[GGA-PBEsol] monoclinic tantalum nickel silicide (Ta2NiSi2) in C2/m, no. 12: volume of the conventional unit cell = 277.7 Å³, number of atoms in the cell = 20, volume per atom = 13.88 Å³
[r²SCAN] orthorhombic zirconium hafnium tantalum silicide (ZrHf2TaSi8) in C222, no. 21: conventional cell volume = 376.3 Å³, number of formula units Z = 2
[GGA-PBEsol] AgBO2 in I-42d: unit cell volume = 145.7 Å³, number of atoms in the cell = 16
[r2SCAN+rVV10] monoclinic BiTeSe3 in P21/m, no. 11: conventional cell volume (10 atoms) = 311.2 Å³
[r2SCAN+rVV10] Ca2SnS4 in Pnma: unit cell volume = 738.6 Å³, number of atoms in the cell = 28
[r²SCAN] monoclinic Ru6PdPt6Cu3Au5 in Cm, no. 8: unit cell volume (42 atoms) = 622.0 Å³
[MACE-MPA-0 (machine-learned potential)] tetragonal lithium aluminum hafnium oxide (LiAlHf2O6) in P4/mmm, no. 123: unit cell volume (10 atoms) = 134.5 Å³
[r²SCAN] SrZn(CO3)2 in R-3: cell volume V (hexagonal axes, Z = 3) = 346.8 Å³
[r²SCAN] hexagonal intermetallic SrPd3Sn2 in P6/mmm, no. 191: unit cell volume = 129.3 Å³, number of atoms in the cell = 6
[rev-vdW-DF2] monoclinic MoW3SSe7 in Cm, no. 8: volume of the conventional unit cell = 487.0 Å³, number of formula units Z = 2
[LDA] tetragonal zirconium tin sulfide (ZrSnS4) in P-4m2, no. 115: unit cell volume = 125.1 Å³, number of formula units Z = 1
[rigid-ion Morse (force field)] ZrSi3O8 in P2/m: conventional cell volume = 113.0 Å³, number of formula units Z = 1
[r²SCAN] trigonal Y3CN in P3m1, no. 156: unit cell volume (Z = 1) = 98.65 Å³, volume per atom = 19.73 Å³
[PBE+rVV10L] orthorhombic intermetallic HfSc in Cmmm, no. 65: unit-cell volume (4 atoms) = 91.49 Å³, volume per atom = 22.87 Å³
[PBE+D3(BJ)] trigonal ordered In0.75Ga0.25Se in P3m1, no. 156: conventional cell volume = 225.7 Å³, number of atoms in the cell = 8
[r2SCANh] LiCaGaN2 in P21/c: volume of the conventional unit cell = 232.8 Å³, number of atoms in the cell = 20
[GGA-PBEsol] tetragonal zinc tin sulfide (Zn2SnS4) in I-42m, no. 121: conventional cell volume (Z = 2) = 305.6 Å³
[GGA-PBEsol] Li6OTe2 in P-3m1: cell volume V = 144.4 Å³, number of atoms in the cell = 9
[r2SCAN+rVV10] Ba3AlO5 in I4/mcm: conventional cell volume = 599.8 Å³, number of formula units Z = 4
[PET-OMat-S+D3(BJ) (machine-learned potential)] orthorhombic In6As5Sb in Pmm2, no. 25: conventional cell volume (Z = 1) = 355.4 Å³
[GGA-PBEsol] trigonal intermetallic Y2Pt4In3 in P-3m1, no. 164 (remark: doubtful: it relaxed to a cell whose proportions differ from the given one's by over 8%): conventional cell volume = 175.3 Å³, number of atoms in the cell = 9
[OFR2] NbPd2Au in R-3m: unit cell volume (hexagonal axes, Z = 3) = 191.6 Å³
[GGA-PBE] tetragonal Pb2TiSiO6 in P4/mmm, no. 123: volume of the conventional unit cell = 114.8 Å³, number of formula units Z = 1, volume per atom = 11.48 Å³
[r²SCAN] tetragonal intermetallic Rh4AuZnGa2 in P4/mmm, no. 123: cell volume (8 atoms) = 112.6 Å³, volume per atom = 14.08 Å³
[GGA-PBEsol] tetragonal potassium aluminum oxide (KAlO2) in I-42d, no. 122: unit cell volume (Z = 4) = 229.2 Å³
[MACE-MPA-0 (machine-learned potential)] tetragonal nickel indium tin antimonide (Ni2In2SnSb) in P-4m2, no. 115: volume of the conventional unit cell = 123.4 Å³, number of formula units Z = 1
[MACE-MPA-0 (machine-learned potential)] rhombohedral Sn2Ge3Se2Te3 in R3m, no. 160: unit cell volume (hexagonal axes) = 854.1 Å³, number of formula units Z = 3
[r2SCAN+rVV10] triclinic copper tungsten selenide (Cu4WSe5) in P-1, no. 2: volume of the conventional unit cell = 1515 Å³, number of atoms in the cell = 80
[r2SCAN+rVV10] cubic intermetallic NiAlSn in F-43m, no. 216: cell volume (Z = 4) = 203.0 Å³
[HISS] rhombohedral In3GaN3Sb in R3m, no. 160: volume of the unit cell (hexagonal axes) = 427.9 Å³, number of atoms in the cell = 24
[r²SCAN] tetragonal lithium silver copper selenide (LiAgCu2Se2) in P4mm, no. 99: unit cell volume (6 atoms) = 101.3 Å³, volume per atom = 16.88 Å³
[HSE06] tetragonal intermetallic PdNiIn4 in P4/mmm, no. 123: unit cell volume = 123.9 Å³, number of formula units Z = 1